DFT results

Y₃ZrPt₁₂ (space group #123) by DFT (r2SCAN) -> reflectivity at 450 nm 64 %, reflectivity at 550 nm 61 %, reflectivity at 633 nm 55 %, reflectivity at 650 nm 54 %
pyrite-type MnTe₂ (space group #205) by r²SCAN+rVV10 -> second-order elastic constant C11 82.4 GPa, second-order elastic constant C12 24.7 GPa, second-order elastic constant C44 28.9 GPa
SrZn₂As₂(10-12) surface (space group #164), top layer As, then Zn by DFT (r2SCAN) -> specific surface energy 0.62 J m-2
S (space group #12) by PET-MAD-S 1.6+D3(BJ) (machine-learned potential) -> lowest ω_opt(Γ) (< 0 if imaginary) -157.5 1/cm
Ta₄BTe₅ (space group #12) by DFT (r2SCAN) -> plasma frequency ω_p 2.38 eV, Fermi-surface rms average of v_F 4.32 ×10⁵ m/s, electrical resistivity times electron MFP 40.1 ×10⁻¹⁶ Ω m², lowest free-carrier plasma energy 1.19 eV, maximum plasma frequency 3.75 eV, electrical resistivity times electron mean free path (ρ·λ) for transport along the best axis 17.8 ×10⁻¹⁶ Ω m²
SrBaNI (space group #187) by DFT (PBEsol) -> lowest ω_opt(Γ) (< 0 if imaginary) 34.15 1/cm, direction-averaged optical dielectric constant 6.025, directionally averaged lattice thermal conductivity κ_L at 300 K 1.709 W m-1 K-1, phonon thermal conductivity perpendicular to the c-axis at 300 K 1.910 W m-1 K-1, c-axis κ_lat at 300 K 1.308 W m-1 K-1, mean κ_lat of the monoisotopic crystal at T = 300 K 1.711 W m-1 K-1
TaNbWMn (space group #99) by DFT (r2SCAN) -> density of states at the Fermi level with spin-orbit coupling 0.56 per eV per atom, cohesive energy with SOC 6.18 eV/atom
Ruddlesden–Popper Li₂SrNb₂O₇ (space group #139) by DFT (r2SCAN) -> electron effective mass m* 0.47 mₑ
4H-SiC, antimony substituting for carbon, 2b site (1/3, 2/3, 0.44) by r²SCAN with HSE06 band edges (remark: further charges may be stable) -> (0/+) level relative to the valence band maximum 3.04 eV, (0/+) level's depth below the conduction band minimum 0.11 eV
CdBi₂ (space group #98) by r²SCAN+rVV10 -> mean Cd Bader volume 26.9 Å3, mean Bi Bader volume 37.5 Å3
Cu₄ZnFeGe₂S₈(102) surface (space group #38), top layer Cu₂S₂, then FeGeS₂, from the bulk band edges by hybrid DFT (HSE06) -> surface electron affinity (EA) 3.98 eV
LaMnAl₆ (space group #123), ferromagnetic order by DFT (LDA) -> V/N 18.5 Å³/atom
SbSe (space group #44) by HSE06+D3(BJ) (remark: doubtful: the k-mesh, or the interpolation on it, may be too coarse) -> mean density of states in a window of roughly ±0.2 eV centred on E_F 0.017 states/eV per atom
Ga2GeS (space group I-42d), electrons by r²SCAN with spin–orbit coupling -> Seebeck coefficient (1e+18 cm⁻³ doping, 300 K) -192 uV/K, Seebeck coefficient (1e+19 cm⁻³ doping, 300 K) -62 uV/K, Seebeck coefficient (1e+20 cm⁻³ doping, 300 K) -77 uV/K
CaMnSnO₄ (space group #26), gap: own, wavelength: 589, thickness: 50 by r²SCAN+U with independent particles and r²SCAN+U's gap -> polarization-dependent absorption edge shift 0.24 eV, optical absorption coefficient α at 589 nm 0.25 per μm, theoretical maximum solar cell efficiency for a film 50 nm thick 1.3 %, IPA optical dielectric constant 4.13
Fr₂NaTlCl₆ (space group #225) by r²SCAN+rVV10 -> energy above hull (E_hull) 0.0 meV per atom, ρ 4.89 g/cm3, energy of formation including the spin-orbit interaction -1.800 eV/atom
K₂Th₂O₅ (space group #52) by DFT (r2SCAN) -> net magnetization 0.00 μ_B/atom
La2NiMnO6 (space group P21/c), at 600 K by r²SCAN+U -> frequency ω at which the normalized cumulative κ_L reaches 50% 63 1/cm, frequency ω at which the normalized cumulative κ_L reaches 90% 271 1/cm
single-layer MoS₂ contacted by Au(111) by r²SCAN+rVV10 with HSE06 band edges (remark: this method failed a lab check: a barrier's change between two contacts, against spectra) -> n-SBH 0.565 eV, p-SBH 1.51 eV
La₃Mn₄Si₄ (space group #217) by DFT (r2SCAN) -> mean Bader effective charge Q_B of La 1.41 e, mean Bader effective charge Q_B of Mn 0.26 e, mean Bader effective charge Q_B of Si -1.32 e
Ti₃C₂As (space group #194) by hybrid DFT (HSE06) -> V/N 12.0 Å³/atom
CsRbAgP (space group Ama2) by r²SCAN+rVV10 -> Rb quadrupolar coupling magnitude 12.3 MHz, highest-frequency Rb NQR line 6.21 MHz, electric field gradient V_zz at Ag -23.3 ×10²¹ V/m², η of the EFG at Ag 0.08, electric field gradient V_zz at P -2.75 ×10²¹ V/m², η of the EFG at P 0.50
RbNa₂ZrF₈ (space group #10) by hybrid DFT (HSE06) -> calculated E_g 4.53 eV
Mg₂ScNbO₆ (space group #146), temperature: 300 by Boltzmann equation in PET-MAD, on a structure that the potential relaxed and DFT didn't -> MLIP-BTE ⟨κ_lat⟩ at 300 K 7.53 W m-1 K-1, κ_L along the highest-κ_L direction (BTE, MLIP, 300 K) 7.71 W m-1 K-1, smallest eigenvalue of κ_lat (ML potential, phonon BTE, T = 300 K) 7.18 W m-1 K-1, anisotropy factor κ_lat(max)/κ_lat(min) at T = 300 K from the BTE with MLIP force constants 1.07, orientation-averaged phonon thermal conductivity at 300 K excluding phonon-isotope scattering (BTE with MLIP force constants) 7.57 W m-1 K-1, MLIP-BTE average phonon linewidth normalized by frequency at 300 K 1.80 %
La₂Co₁₂Si₇ (space group #174) by DFT (r2SCAN) -> La 5d orbital occupancy per atom 2.5, lanthanum 5d band centre (filled states only, Fermi level at zero) -3.06 eV, La 4f orbital occupancy per atom 0.2, lanthanum 4f band centre (filled states only, Fermi level at zero) -1.89 eV, Co 3d orbital occupancy per atom 7.9, cobalt 3d band centre (filled states only, Fermi level at zero) -2.00 eV
BaFe₂P₂ (space group #139) by hybrid DFT (HSE06) -> calculated E_g 0.00 eV
C₁₄H₂₂Cl₄N₄ (space group #2) by hybrid DFT (HSE06) -> calculated smallest direct gap 4.06 eV, calculated energy gap including spin-orbit interaction 4.02 eV
Sc₂O₂Te (space group #139), electrons as charge carriers by HSE06 with spin–orbit coupling -> Seebeck coefficient (1e+18 cm⁻³ doping, 600 K) 123 uV/K, Seebeck coefficient (1e+19 cm⁻³ doping, 600 K) -398 uV/K, Seebeck coefficient (1e+20 cm⁻³ doping, 600 K) -254 uV/K, Seebeck coefficient (1e+21 cm⁻³ doping, 600 K) -71 uV/K
K3NdBi2Se6 (space group C2/m) by r²SCAN+rVV10 (remark: 4f levels left out) -> energy above hull (E_hull) 0.0 meV per atom, ρ 5.29 g/cm3, energy of formation including the spin-orbit interaction -1.252 eV/atom
single-layer WSi₂N₄ contacted by Sb(01-12) by r²SCAN+rVV10 with HSE06 band edges (remark: this method failed a lab check: a barrier's change between two contacts, against spectra) -> n-SBH 1.05 eV, p-SBH 1.65 eV
CaSc₂Pt₃ (space group #123) by PET-OMat-S (machine-learned potential) -> bulk elastic modulus 97 GPa
YZrP₂ (space group #166) by DFT (r2SCAN) -> absorption cross section per unit volume of a small sphere in water from 400 to 700 nm 13 μm²/μm³, absorption cross section per unit volume of a small sphere in water from 700 to 1350 nm 14 μm²/μm³